First-principles data

tetragonal intermetallic MnAu4Cd3 (space group I4/mmm, No. 139) / MACE-MPA-0 (machine-learned potential) / volume of the conventional unit cell: 301.5 Å³ / number of formula units Z: 2
orthorhombic intermetallic AgSc2In (space group Pmmm, No. 47) / MS2 / cell volume V: 83.76 Å³ / number of atoms in the cell: 4 / volume per atom: 20.94 Å³
MgCu2-type cerium dialuminide / r2SCAN / volume of the conventional unit cell: 510.0 Å³ / number of atoms in the cell: 24
orthorhombic calcium magnesium zirconium oxide (CaMgZr2O6) (space group Pmn2_1, No. 31) / rigid-ion Morse (force field) / volume of the conventional unit cell: 245.9 Å³ / number of formula units Z: 2
trigonal SnSi4C5 (space group P3m1, No. 156) / GFN1-xTB (tight binding) / cell volume V: 116.6 Å³ / number of formula units Z: 1
cubic Sn2Ca6NF (space group Fm-3m, No. 225) / r2SCAN / volume of the unit cell: 935.6 Å³ / number of atoms in the cell: 40
monoclinic Sn4SSe2Te (space group Pm, No. 6) / rev-vdW-DF2 / volume of the conventional unit cell (8 atoms): 224.9 Å³
tetragonal cadmium(II) selenide (space group P4_2/mnm, No. 136) / optB88-vdW / cell volume (Z = 4): 248.1 Å³
CsKSe (space group F-43m) / HSE06 / unit cell volume (12 atoms): 538.2 Å³ / volume per atom: 44.85 Å³
orthorhombic Cd2MgSeTe2 (space group Imm2, No. 44) / PBEsol / unit-cell volume: 378.4 Å³ / number of atoms in the cell: 12 / volume per atom: 31.53 Å³
Ca6N2AsP (space group Pmn21) / PET-MAD-S 1.6 (machine-learned potential) / cell volume V: 421.2 Å³ / number of formula units Z: 2
cubic barium difluoride / PET-MAD-S 1.6+D3(BJ) (machine-learned potential) / unit-cell volume (Z = 4): 235.2 Å³ / volume per atom: 19.60 Å³
tetragonal Y4CSn2 (space group I4/mmm, No. 139) / PBEsol / cell volume V (Z = 2): 353.7 Å³ / volume per atom: 25.26 Å³
orthorhombic lithium copper zinc oxide (Li6Cu2Zn3O8) (space group Pmm2, No. 25) / r2SCAN / volume of the conventional unit cell (Z = 1): 188.5 Å³
MgZr2N (space group R3m) / r2SCAN / unit-cell volume (hexagonal axes): 218.0 Å³ / number of formula units Z: 3
Zn2Hg2STe3 (space group Cm) / r2SCAN / volume of the unit cell: 474.3 Å³ / number of atoms in the cell: 16
LiPd2Si (space group Fm-3m) / PBEsol / conventional cell volume (Z = 4): 202.8 Å³
RbNaAu6S4 (space group Cm) / PBE / unit cell volume (24 atoms): 658.5 Å³
ScZr3O (space group Pm-3m) / MACE-MPA-0 (machine-learned potential) / cell volume V: 94.22 Å³ / number of atoms in the cell: 5
tetragonal intermetallic BaAl4 (space group I4/mmm, No. 139) / CHGNet 0.3.0 (machine-learned potential) / conventional cell volume (10 atoms): 239.3 Å³ / volume per atom: 23.93 Å³
zinc-blende gallium bismide / PBE / cell volume V (8 atoms): 267.8 Å³
TbScO3 (space group Pnma) / BLYP / cell volume: 258.8 Å³ / number of atoms in the cell: 20
triclinic Zn2Ag4Si2Se3S5 (space group P1, No. 1) / PBEsol / volume of the unit cell (16 atoms): 341.3 Å³
cubic intermetallic TiAuNiGa (space group F-43m, No. 216) / r2SCAN / unit cell volume (16 atoms): 233.5 Å³
hexagonal niobium selenide (Nb3Se4) (space group P6_3/m, No. 176) / PET-MAD-S 1.6 (machine-learned potential) / conventional cell volume (14 atoms): 309.5 Å³
tetragonal FeAg2GeS4 (space group I-42m, No. 121) / r2SCAN / unit cell volume: 341.9 Å³ / number of atoms in the cell: 16
orthorhombic SnY4La4Ge3C2 (space group Amm2, No. 38) / r2SCAN / cell volume: 745.1 Å³ / number of formula units Z: 2 / volume per atom: 26.61 Å³
monoclinic Ga2Cu2Te3Se (space group C2, No. 5) / r2SCAN+rVV10 / volume of the unit cell: 408.6 Å³ / number of atoms in the cell: 16
hexagonal yttrium ruthenium silicide (Y2Ru12Si7) (space group P-6, No. 174) / r2SCAN / conventional cell volume (21 atoms): 309.1 Å³
monoclinic AlGa4Be3Si3BN12 (space group Pc, No. 7) / HSE06 / conventional cell volume (Z = 2): 439.2 Å³
tetragonal intermetallic La2Pd5Zn (space group I4mm, No. 107) / r2SCAN / unit-cell volume: 322.7 Å³ / number of formula units Z: 2
orthorhombic intermetallic Pd2Au2Zn (space group Fmmm, No. 69) / PBEsol / volume of the unit cell: 303.2 Å³ / number of atoms in the cell: 20 / volume per atom: 15.16 Å³